Calculations on antifluorite Mg2Ge (space group Fm-3m) (on the r2SCAN structure) with r2SCAN with independent particles and HSE06's gap (remark: at long wavelengths) yield a refractive index of 3.62 and a Δn of 0.000. Experimentally, it has a refractive index of 3.9 (at 550 nm, approximate value). With HSE06, we obtain for Ca4PrO10B3 (space group Cm) (remark: of the electrons alone, at long wavelengths) a refractive index of 1.70 and a Δn of 0.0323.